Formula; Symmetry; Theory; Result
Ta5Co; P2/m; r2SCAN+rVV10; cell volume V (6 atoms) 100.0 Å³
Ga4PAs2Sb; Cm; DFT-r2SCAN; "cell volume 376.5 Å³; number of formula units Z 2"
HfNi2Te3 (hafnium nickel telluride); C2/m; DFT-r2SCAN; "unit cell volume 560.0 Å³; number of atoms in the cell 24"
fcc platinum; -; optB88-vdW; unit-cell volume (4 atoms) 62.92 Å³
TaZrSi2AsSe; P4/nmm; DFT-r2SCAN; "cell volume (12 atoms) 213.6 Å³; volume per atom 17.80 Å³"
YScPdAg intermetallic; Amm2; DFT-r2SCAN; "unit-cell volume 172.1 Å³; number of formula units Z 2"
HfCd4SiO8; P2/m; DFT-PBEsol; "unit cell volume 167.4 Å³; number of atoms in the cell 14"
RhAgCu4 intermetallic; F-43m; DFT-HSE06; unit cell volume (24 atoms) 315.5 Å³
YCo2B2 (yttrium cobalt boride); P-1; DFT-r2SCAN; "volume of the unit cell 237.4 Å³; number of formula units Z 4; volume per atom 11.87 Å³"
RuMo2Te4 (ruthenium molybdenum telluride); P-1; r2SCAN+rVV10; "unit cell volume 353.8 Å³; number of formula units Z 2"
MoMn2B4 (molybdenum manganese boride); Immm; DFT-r2SCAN; "cell volume V 119.6 Å³; number of atoms in the cell 14"
RbLiO6 (rubidium lithium oxide); C2/m; DFT-PBEsol; "conventional cell volume 220.7 Å³; number of formula units Z 2"
MgGaCrS4; Imma; DFT-r2SCAN; "unit cell volume 523.3 Å³; number of formula units Z 4"
Hf2Nb2C3; C2/m; PET-OMat-S (machine-learned potential); volume of the unit cell (Z = 2) 189.8 Å³
Al2InP2As; I-4m2; GFN1-xTB (tight binding); "unit-cell volume 274.4 Å³; number of atoms in the cell 12"
Cr2Si2O7; C2/m; r2SCAN+U; cell volume V (Z = 2) 230.6 Å³
GaAlP2 (gallium aluminum phosphide); Pmm2; DFT (LDA); "unit cell volume 241.0 Å³; number of formula units Z 3"
Ru3Pt3Ga intermetallic; P63/m; DFT-r2SCAN; "volume of the conventional unit cell 803.6 Å³; number of formula units Z 8; volume per atom 14.35 Å³"
Mg7Mn5V4O16 (magnesium manganese vanadium oxide); P4mm; r2SCAN+U; "unit cell volume 321.3 Å³; number of formula units Z 1"
Cr2Pt intermetallic; Fd-3m; optPBE-vdW; unit cell volume (Z = 8) 309.9 Å³
NbCo4Al3 intermetallic; P4/mmm; DFT-r2SCAN; volume of the conventional unit cell (Z = 1) 95.19 Å³
Ag5Pb2O6 (silver lead oxide); C2; DFT-r2SCAN; "volume of the unit cell (26 atoms) 415.2 Å³; volume per atom 15.97 Å³"
Ba4InGa5Si2; Imm2; PET-OMat-S (machine-learned potential); "unit-cell volume 705.3 Å³; number of formula units Z 2"
Be2HgZnS4 (beryllium mercury zinc sulfide); P3m1; PET-OMat-S+D3(BJ) (machine-learned potential); "unit cell volume 143.3 Å³; number of atoms in the cell 8; volume per atom 17.92 Å³"